Calculations on high-temperature barium germanate with r2SCAN meta-GGA yield a V(300 K) of 17.31 Å³ per atom, a ρ(300 K) of 4.95 g cm⁻³ and a static bulk modulus B0 of 55 GPa. As measured, BaGeO3 (hexagonal) has a density of 4.73 g/cm³.